Simulation summary

Compound & Symmetry & Theory & Remark & Net magnetic moment [μB per atom] \\
\hline
Ba₂HfMoO₆ & I4/mmm, #139 & r2SCAN+U & - & 0.0 \\
SrNpF₆ & Fm3̄m, #225 & r2SCAN+U & - & 0.4 \\
B2 CoAl & Pm3̄m, #221 & MS2 & in its own antiferromagnetic order & 0.0 \\
Ni₃P & I4̄, #82 & revTPSS & - & 0.0 \\